With DFT-r2SCAN, we obtain for In4Al2P5As (P3m1) a unit cell volume (Z = 1) of 291.7 Å³.

With DFT-HSE06, we obtain for Ca2BN2F (Pnma) a unit cell volume of 334.9 Å³, a number of formula units Z of 4 and a volume per atom of 13.95 Å³.

Calculations on Mn3FeAs2 (P-4m2) with DFT-r2SCAN yield a cell volume V (6 atoms) of 90.48 Å³.

With DFT-PBE, we obtain for NdLaAl2Si2 (Imm2) a volume of the conventional unit cell of 268.7 Å³ and a number of atoms in the cell of 12.

With DFT-r2SCAN, we obtain for AgPt2Zn2Ga2 (R-3m) a volume of the conventional unit cell (hexagonal axes) of 333.5 Å³ and a number of atoms in the cell of 21.

Calculations on NaCaLaF6 (P3) with DFT-HSE06 yield a unit cell volume (Z = 1) of 121.2 Å³ and a volume per atom of 13.46 Å³.

With PET-OMAD-S (machine-learned potential), we obtain for Nowotny–Juza lithium zinc nitride a cell volume of 114.4 Å³, a number of atoms in the cell of 12 and a volume per atom of 9.532 Å³.

Calculations on Y5RuIr4 (P4/mmm) with DFT-PBEsol yield a unit cell volume of 192.7 Å³ and a number of atoms in the cell of 10.

With DFT-HSE06, we obtain for calcium metagermanate perovskite (Pnma) a unit-cell volume of 206.5 Å³ and a number of formula units Z of 4.

With DFT-PBE, we obtain for Ta (Im-3m) a volume of the conventional unit cell of 36.47 Å³ and a number of atoms in the cell of 2.

With PET-OMat-S (machine-learned potential), we obtain for Ca2ZnN2 (I4/mmm) a cell volume V of 163.6 Å³, a number of formula units Z of 2 and a volume per atom of 16.36 Å³.

Calculations on LiFe2ZnAs2 (Pmma) with PET-OMAD-S (machine-learned potential) yield a unit cell volume of 165.7 Å³ and a number of formula units Z of 2.

With DFT-PBEsol, we obtain for MnGa2 (P6/mmm) a unit-cell volume of 43.68 Å³ and a number of atoms in the cell of 3.

Calculations on ZrCo6Ge3Si3 (P-6m2) with MACE-MPA-0 (machine-learned potential) yield a unit cell volume (Z = 1) of 165.9 Å³.

Calculations on ScHfAg4 (P4/mmm) with DFT-PBEsol yield a volume of the unit cell (Z = 1) of 107.8 Å³.

With DFT-HSE06, we obtain for Co2MnAl4 (I4mm) (remark: not the ground state; doubtful) a volume of the conventional unit cell of 177.9 Å³, a number of formula units Z of 2 and a volume per atom of 12.70 Å³.

Calculations on AgPS3 (Immm) with DFT-r2SCAN yield a volume of the unit cell (Z = 4) of 492.7 Å³.

Calculations on Ba3La4O9 (R3) with MACE-MPA-0 (machine-learned potential) yield a volume of the conventional unit cell (hexagonal axes, Z = 3) of 965.8 Å³.

Calculations on AgScSe2 (R3m) with DFT-r2SCAN yield a unit cell volume (hexagonal axes, 12 atoms) of 285.5 Å³.

Calculations on PtSeTe (P2_1/m) with DFT-PBEsol yield a volume of the conventional unit cell (Z = 2) of 132.6 Å³.

With DFT-PBE, we obtain for LiTiO2 (R3m) a cell volume (hexagonal axes, 12 atoms) of 113.8 Å³.

With LAK, we obtain for palladium sulfide (P6_3/mmc) a unit-cell volume of 69.29 Å³ and a number of atoms in the cell of 4.

Calculations on zinc-blende SiGe (F-43m) with LAK yield a unit cell volume of 176.1 Å³, a number of atoms in the cell of 8 and a volume per atom of 22.02 Å³.

Calculations on PtNi3GeSi3 (Pm) with DFT-r2SCAN yield a unit cell volume (8 atoms) of 104.6 Å³.